Calculated properties

Cu2 Ni1 O5 Si1 [C2/c] by r2SCAN+U => total magnetic moment per formula unit 0.00 μB
cesium lithium tantalum sulfide (Cs2LiTaS4) [C2] by r2SCAN meta-GGA => total magnetic moment 0.00 μB per formula unit